Tl2CmP2S7 (C2/m) by r2SCAN+rVV10 => maximum local spin magnetic moment μ_spin within a sphere 6.73 μ_B
CsMnPO3F3 (C2221) by r2SCAN+U => maximum local spin magnetic moment μ_spin within a sphere 3.25 μ_B, average spin splitting within 1 eV below the valence band maximum 0.003 eV, mean spin splitting ⟨ΔEs⟩ of the empty bands (lowest 1 eV) 0.003 eV, ΔE (lowest non-altermagnetic order minus lowest altermagnetic order) 1.0 meV per magnetic atom
CaMn3Cl8 (R-3m) by r2SCAN+U+rVV10 => maximum local spin magnetic moment μ_spin within a sphere 4.51 μ_B
NaBa3Gd3Si6O20 (Ama2) by DFT-r2SCAN => maximum local spin magnetic moment μ_spin within a sphere 6.86 μ_B, average spin splitting within 1 eV below the valence band maximum 0.004 eV, mean spin splitting ⟨ΔEs⟩ of the empty bands (lowest 1 eV) 0.00 eV
Be3Fe4Si3O12Se (P2) by r2SCAN+U => maximum local spin magnetic moment μ_spin within a sphere 3.36 μ_B, average spin splitting within 1 eV below the valence band maximum 0.008 eV, mean spin splitting ⟨ΔEs⟩ of the empty bands (lowest 1 eV) 0.007 eV, ΔE (lowest non-altermagnetic order minus lowest altermagnetic order) 0.1 meV per magnetic atom
ZrMnRh4Zn2 (P4/mmm) by DFT-r2SCAN => maximum local spin magnetic moment μ_spin within a sphere 3.86 μ_B
MnPt3Cu (Cmcm) by DFT-r2SCAN => maximum local spin magnetic moment μ_spin within a sphere 3.93 μ_B
Mn3Ge2 (R-3m) by DFT-r2SCAN => maximum local spin magnetic moment μ_spin within a sphere 3.21 μ_B, ΔE (lowest non-altermagnetic order minus lowest altermagnetic order) -109 meV per magnetic atom
Cr2Pd8Cu (C2/m) by DFT-r2SCAN => maximum local spin magnetic moment μ_spin within a sphere 3.19 μ_B
TiFeCuAl (F-43m) by DFT-r2SCAN => maximum local spin magnetic moment μ_spin within a sphere 1.83 μ_B
BaCo2(PO4)2 (P21/c) by r2SCAN+U => maximum local spin magnetic moment μ_spin within a sphere 2.55 μ_B, average spin splitting within 1 eV below the valence band maximum 0.020 eV, mean spin splitting ⟨ΔEs⟩ of the empty bands (lowest 1 eV) 0.008 eV, ΔE (lowest non-altermagnetic order minus lowest altermagnetic order) 0.0 meV per magnetic atom
Rh2CrSb (I4/mmm) by DFT-r2SCAN => maximum local spin magnetic moment μ_spin within a sphere 3.36 μ_B
CaCo3V4O12 (P1) by r2SCAN+U => maximum local spin magnetic moment μ_spin within a sphere 2.55 μ_B
Y5Mn2Bi (I4/mcm) by DFT-r2SCAN => maximum local spin magnetic moment μ_spin within a sphere 3.85 μ_B, ΔE (lowest non-altermagnetic order minus lowest altermagnetic order) -246 meV per magnetic atom
AuSb2O6 (P42/mnm) by DFT-r2SCAN => maximum local spin magnetic moment μ_spin within a sphere 0.45 μ_B
YMnAlO5 (Pbam) by r2SCAN+U => maximum local spin magnetic moment μ_spin within a sphere 2.57 μ_B, ΔE (lowest non-altermagnetic order minus lowest altermagnetic order) -6.3 meV per magnetic atom
La3Co7Al2 (R-3m) by DFT-r2SCAN => maximum local spin magnetic moment μ_spin within a sphere 1.77 μ_B
K3YOs2O9 (P-3m1) by DFT-r2SCAN => maximum local spin magnetic moment μ_spin within a sphere 0.26 μ_B
ZrCoRuSn (F-43m) by DFT-r2SCAN => maximum local spin magnetic moment μ_spin within a sphere 1.47 μ_B
Ta4FeZn (P4/mcc) by DFT-r2SCAN => maximum local spin magnetic moment μ_spin within a sphere 1.64 μ_B
In5Ti2Cl12 (C2/m) by r2SCAN+U+rVV10 => maximum local spin magnetic moment μ_spin within a sphere 0.79 μ_B
Ta5Mn4P4 (I4/m) by DFT-r2SCAN => maximum local spin magnetic moment μ_spin within a sphere 2.31 μ_B, ΔE (lowest non-altermagnetic order minus lowest altermagnetic order) -120 meV per magnetic atom
Zr4Co3Cu (Pmm2) by DFT-r2SCAN => maximum local spin magnetic moment μ_spin within a sphere 1.04 μ_B
ordered Rb1.5K0.5USe3 (C2/m) by r2SCAN+rVV10 => maximum local spin magnetic moment μ_spin within a sphere 1.97 μ_B